Calculated properties

We ran PBEsol on In4Al2NSb5 (No. 6) (remark: without LO-TO splitting) and found that its highest Γ-point phonon frequency is 477 cm-1. When ScTaVO6 (P42nm) is calculated with r2SCAN+U (remark: has imaginary modes; without LO-TO splitting), the highest Γ-point phonon frequency is 840 cm-1. When Al3BN4 (No. 215) (+1% (110) biaxial strain, out-of-plane dimension fixed) is calculated with r2SCAN+D4 (remark: without LO-TO splitting), the highest Γ-point phonon frequency is 778 cm-1. When Cs2PtH6 (No. 225) is calculated with r2SCAN (remark: without LO-TO splitting), the highest Γ-point phonon frequency is 2125 cm-1. When Rb2AuF (No. 63) is calculated with CAM-B3LYP (remark: without LO-TO splitting), the highest Γ-point phonon frequency is 239 cm-1. We ran PET-OMat-S (machine-learned potential) on LuFeSi (Pnma) (remark: without LO-TO splitting) and found that its highest Γ-point phonon frequency is 347 cm-1. We ran PBEsol on Nb8Rh (No. 69) (remark: without LO-TO splitting) and found that its highest Γ-point phonon frequency is 220 cm-1. When VRhSn (No. 216) is calculated with r2SCAN (remark: without LO-TO splitting), the highest Γ-point phonon frequency is 227 cm-1.